[r²SCAN] HfZr₅Ga₃ (P6₃/mcm, No. 193): plasma frequency = 3.83 eV, rms Fermi velocity = 3.52 ×10⁵ m/s, resistivity times mean free path = 12.8 ×10⁻¹⁶ Ω m², lowest plasma frequency = 2.91 eV, highest plasma frequency = 5.20 eV, resistivity times mean free path along best axis = 7.31 ×10⁻¹⁶ Ω m²
[r2SCAN+rVV10] In₄AsP₃ (P4̄3m, No. 215), temp. 300 K: median free path (heat carriers) = 800 nm, median speed (heat carriers) = 2.4 km/s, median lifetime (heat carriers) = 380 ps